zinc blende beryllia
functional: r2SCAN's harmonic phonons
zero-point renormalization of the band gap at fixed lattice parameters (r2SCAN phonons): -699 meV
phonon-induced bandgap shift ΔE_g at T = 300 K (r2SCAN phonons, no thermal expansion): -727 meV